Simulation summary

KNdSiSe4 (P21) was studied in r2SCAN+rVV10, where its electrons per atom (filled shells, K 3p) equals 6.0, its band centre from the valence band top (filled shells, K 3p) equals -13.23 eV, its electrons per atom (filled shells, Nd 5d) equals 1.8, its electrons per atom (filled shells, Si 3p) equals 2.3, its electrons per atom (filled shells, Se 4p) equals 4.7 and its band centre from the valence band top (filled shells, Se 4p) equals -1.83 eV.